First-principles data

[r²SCAN] tetragonal Ca4GeS5 (I4) (remark: signs depend on the cell's orientation): piezoelectric charge constant (d14) = 16.5 pC/N, piezoelectric charge constant (d15) = -41.6 pC/N, piezoelectric charge constant (d31) = -1.3 pC/N, piezoelectric charge constant (d33) = -0.5 pC/N
[r²SCAN] monoclinic GeSiON2 (P2_1) (remark: signs depend on the cell's orientation): piezoelectric charge constant (d34) = -2.1 pC/N, piezoelectric charge constant (d36) = 1.7 pC/N
[r²SCAN] Cu4SnP10 (R3m) (remark: signs depend on the cell's orientation): piezoelectric charge constant (d15) = 1.0 pC/N, piezoelectric charge constant (d22) = -0.9 pC/N, piezoelectric charge constant (d31) = 1.8 pC/N, piezoelectric charge constant (d33) = 0.4 pC/N
[r2SCAN+U and HSE06] triclinic Mg2MnMoO6 (P1) (remark: signs depend on the cell's orientation): piezoelectric charge constant (d21) = -0.3 pC/N, piezoelectric charge constant (d22) = 1.2 pC/N, piezoelectric charge constant (d23) = -0.2 pC/N, piezoelectric charge constant (d24) = 6.3 pC/N, piezoelectric charge constant (d25) = -2.9 pC/N, piezoelectric charge constant (d26) = -1.5 pC/N
[r2SCAN+rVV10 and r2SCAN] monoclinic Ag2ZnSnTeS3 (Cm) (remark: signs depend on the cell's orientation): piezoelectric charge constant (d11) = 1.2 pC/N, piezoelectric charge constant (d12) = 0.4 pC/N, piezoelectric charge constant (d13) = -1.5 pC/N, piezoelectric charge constant (d15) = 10.6 pC/N, piezoelectric charge constant (d24) = -9.6 pC/N, piezoelectric charge constant (d26) = -2.4 pC/N
[r²SCAN] rhombohedral ZnAl10O16 (R3m) (remark: signs depend on the cell's orientation): piezoelectric charge constant (d15) = 0.9 pC/N, piezoelectric charge constant (d22) = 0.4 pC/N, piezoelectric charge constant (d31) = 0.1 pC/N, piezoelectric charge constant (d33) = -0.2 pC/N
[r2SCAN+rVV10 and r2SCAN] triclinic ZnIn2Te3Se (P1) (remark: signs depend on the cell's orientation): piezoelectric charge constant (d21) = 1.2 pC/N, piezoelectric charge constant (d22) = -1.7 pC/N, piezoelectric charge constant (d23) = 0.5 pC/N, piezoelectric charge constant (d24) = 3.4 pC/N, piezoelectric charge constant (d25) = -6.1 pC/N, piezoelectric charge constant (d26) = -0.2 pC/N
[r2SCAN+rVV10 and r2SCAN] CdZnSe2 (P-4m2) (remark: signs depend on the cell's orientation): piezoelectric charge constant (d15) = -6.1 pC/N, piezoelectric charge constant (d31) = -2.0 pC/N
[r²SCAN] wurtzite-stannite Cu2ZnSiSe4 (remark: signs depend on the cell's orientation): piezoelectric charge constant (d15) = 0.1 pC/N, piezoelectric charge constant (d24) = -0.3 pC/N, piezoelectric charge constant (d31) = -0.3 pC/N, piezoelectric charge constant (d32) = -0.6 pC/N, piezoelectric charge constant (d33) = 0.7 pC/N
[r²SCAN] monoclinic LiSrB3S6 (Cc) (remark: signs depend on the cell's orientation): piezoelectric charge constant (d31) = -1.7 pC/N, piezoelectric charge constant (d32) = 0.5 pC/N, piezoelectric charge constant (d33) = -0.8 pC/N, piezoelectric charge constant (d35) = 1.2 pC/N
[r²SCAN] hexagonal Al(IO3)3 (P6_3) (remark: signs depend on the cell's orientation): piezoelectric charge constant (d14) = -1.4 pC/N, piezoelectric charge constant (d15) = 35.0 pC/N, piezoelectric charge constant (d31) = -1.9 pC/N, piezoelectric charge constant (d33) = 35.9 pC/N
[r²SCAN] monoclinic Ba2GeSi3O10 (P2_1) (remark: signs depend on the cell's orientation): piezoelectric charge constant (d14) = 0.2 pC/N, piezoelectric charge constant (d16) = 0.8 pC/N, piezoelectric charge constant (d21) = 0.4 pC/N, piezoelectric charge constant (d22) = -0.5 pC/N, piezoelectric charge constant (d23) = -0.1 pC/N, piezoelectric charge constant (d25) = 1.0 pC/N
[r2SCAN+U and HSE06] AgCuCr2O4 (P-6m2) (remark: signs depend on the cell's orientation): piezoelectric charge constant (d22) = 0.0 pC/N
[r2SCAN+rVV10 and r2SCAN] triclinic AlPSe3S (P1) (remark: signs depend on the cell's orientation): piezoelectric charge constant (d11) = 2.0 pC/N, piezoelectric charge constant (d12) = 2.1 pC/N, piezoelectric charge constant (d13) = -2.1 pC/N, piezoelectric charge constant (d14) = -0.8 pC/N, piezoelectric charge constant (d15) = 1.4 pC/N, piezoelectric charge constant (d16) = 1.0 pC/N
[r²SCAN] cubic HfW2O8 (remark: signs depend on the cell's orientation): piezoelectric charge constant (d14) = 5.6 pC/N
[r2SCAN+rVV10 and r2SCAN] triclinic C4H12BKO12Sr (P1) (remark: signs depend on the cell's orientation): piezoelectric charge constant (d11) = -0.3 pC/N, piezoelectric charge constant (d12) = -5.4 pC/N, piezoelectric charge constant (d13) = 5.9 pC/N, piezoelectric charge constant (d14) = -9.5 pC/N, piezoelectric charge constant (d15) = -5.8 pC/N, piezoelectric charge constant (d16) = -7.9 pC/N